First-principles data

Al$_{2}$Se$_{2}$S [I4$_{1}$md] was studied in r2SCAN+rVV10, where its conventional cell volume equals 536.0 Å³ and its number of formula units Z equals 4.
Within SCAN+rVV10, AgScInAl [Pmmm] is found to have a unit cell volume (4 atoms) of 75.71 Å³ and a volume per atom of 18.93 Å³.
Within r2SCAN, TaSi [Cmcm] is found to have a unit cell volume of 121.0 Å³, a number of atoms in the cell of 8 and a volume per atom of 15.13 Å³.
Zn$_{5}$HgTe$_{6}$ [P3m1] was studied in PET-OMat-S (machine-learned potential), where its unit cell volume equals 368.7 Å³ and its number of formula units Z equals 1.
Within mBEEF, In$_{2}$Al$_{3}$As$_{2}$Sb$_{3}$ [R3m] is found to have a unit-cell volume (hexagonal axes) of 868.0 Å³ and a number of atoms in the cell of 30.
GdRu$_{15}$RhGe$_{15}$ [R3] was studied in r2SCAN, where its volume of the conventional unit cell (hexagonal axes) equals 1410 Å³, its number of formula units Z equals 3 and its volume per atom equals 14.69 Å³.
CaZn$_{2}$La [Fm$\bar{3}$m] was studied in BLYP, where its unit cell volume (16 atoms) equals 431.6 Å³ and its volume per atom equals 26.98 Å³.
Hg$_{2}$Mg$_{4}$S$_{3}$Se$_{3}$ [P3m1] was studied in SOGGA, where its unit cell volume (Z = 1) equals 300.3 Å³.
TaAg$_{2}$Pt$_{2}$ [Cm] was studied in r2SCAN+SOC, where its volume of the conventional unit cell equals 161.9 Å³ and its number of formula units Z equals 2.
Zn$_{3}$IrAu$_{2}$ [P4/mmm] was studied in r2SCAN, where its unit cell volume (6 atoms) equals 89.49 Å³.
Within HSE06, Li$_{2}$MgSiS$_{2}$Te$_{2}$ [C2] is found to have a volume of the conventional unit cell of 391.6 Å³, a number of formula units Z of 2 and a volume per atom of 24.47 Å³.
Within r2SCANh, Lu2MgSnO6 [R3] is found to have a unit cell volume (hexagonal axes) of 366.6 Å³, a number of formula units Z of 3 and a volume per atom of 12.22 Å³.